Simulation summary

orthorhombic strontium zinc oxide (Sr2ZnO3) (space group #71); rigid-ion Morse (force field); min. optical phonon freq. at Γ (imag. as negative) 74.78 cm-1
monoclinic C11H17NO2 (space group #4); r²SCAN+rVV10; mean Bader charge on carbon atoms 0.10 e; mean Bader charge on hydrogen atoms 0.14 e; mean Bader charge on oxygen atoms -1.20 e; mean Bader charge on nitrogen atoms -1.14 e
monoclinic ordered Ca2MgSb1.5As0.5 (space group #8); PBEsol+D3; calculated minimum direct band gap 1.160 eV
rhombohedral sodium vanadium telluride (Na3VTe4) (space group #160), external pressure of 3 GPa; r2SCAN; volume 27 Å³ per atom
LaYAl2O6 (space group P4/mmm), 1 + 1 superlattice; PBEsol (remark: doubtful); harmonic mean of the directional hole effective masses 0.836 m0
monoclinic intermetallic BaAu2Ga5 (space group #12); r2SCAN; absorption cross section per unit volume of a small sphere in water from 400 to 700 nm 12 μm²/μm³; absorption cross section per unit volume of a small sphere in water from 700 to 1350 nm 3.7 μm²/μm³
triclinic ordered Na0.75Li0.25HSe (space group #1); HSE06+BSE; Eb^exc of the direct-exciton ground state 0.817 eV; first bright exciton energy EX 2.914 eV; n(589 nm) with excitonic effects 2.058
C12H14Cu3N16O6 (space group P-1); r²SCAN+rVV10; intralayer electron effective mass 5.2 m0; m*_DOS (electrons) 4.1 m0; 300 K effective density of conduction-band states NC 2.1e+20 per cm³; energy offset of the next same-spin conduction band 0.04 eV; E_CBM(opposite spin) − E_CBM 1.20 eV; effective mass of holes 3.5 m0
tetragonal Au2 C1 Mo1 O6 (space group #120); r²SCAN+rVV10; enthalpy of formation -1.1 eV atom⁻¹
orthorhombic Ba1 Cu1 Na1 O5 Sc2 Sr2 Te2 (space group #67); r2SCAN; enthalpy of formation -2.6 eV atom⁻¹
Ta2Si (space group Pnma), neutral Si vacancy, 24-atom cell; PBEsol; near-Fermi-level density of states (DOS, window half-width ≈ 0.4 eV) 0.447 states/eV per atom
CsCl-type ruthenium monoaluminide, neutral Ru vacancy (VRu), Ru-rich; r2SCAN; energy of formation with atoms fixed at their unrelaxed positions 1.79 eV; net magnetic moment change Δμ 0.0 Bohr magnetons
hexagonal intermetallic VIrGa (space group #189); HSE06; near-Fermi-level density of states (DOS, window half-width ≈ 0.2 eV) 0.314 states/eV per atom
intermetallic Ca2PdAu, (110)-oriented slab, thickness ≈ 10 Å, Mg substituted for the outermost Ca; MS-B86bl (remark: doubtful); near-Fermi-level density of states (DOS, window half-width ≈ 0.2 eV) 0.395 states/eV per atom
monoclinic Br3 Cs1 Re6 S8 (space group #14); r2SCAN; number of electrons in occupied 4p states per Br atom 5.4; occupied Br 4p band center relative to the valence band maximum -2.23 eV
orthorhombic vanadium iron nitride (V3FeN) (space group #63); r2SCAN; volume 11 Å³ per atom
Tl5SbS4Cl2 (space group Amm2); r²SCAN+rVV10; magnitude of the Cl quadrupole coupling constant 6.37 MHz; highest-frequency Cl NQR line 3.21 MHz
orthorhombic F1 La4 P3 (space group #65); r²SCAN+rVV10; calculated band gap 0.0 eV
triclinic Cd1 I2 O1 (space group #2); r²SCAN+rVV10; ρ_calc 5.68 g/cc; energy relative to competing phases 14 meV per atom; cohesive energy 2.45 eV atom⁻¹
tetragonal Ag2 S1 Se1 Sr1 (space group #108); r²SCAN+rVV10; E above hull 126 meV per atom; cohesive energy 3.76 eV atom⁻¹; ρ_calc 5.47 g/cc
monoclinic scandium nickel silicide (Sc2Ni2Si) (space group #15); r2SCAN; enthalpy of formation -0.7 eV atom⁻¹
tetragonal Ag1 As2 La2 O2 Pd1 (space group #115); r2SCAN; number of electrons in occupied 2p states per O atom 4.7; normalized first moment of the occupied O 2p projected density of states about EF -3.82 eV
hexagonal vanadium phosphide (V5P3) (space group #193), (10-12)-oriented surface, P termination above V; r2SCAN; E_vac − EF 4.4 eV
tetragonal intermetallic VCo9Al2 (space group #123); r²SCAN + SOC; spin-only magnetisation 0.96 T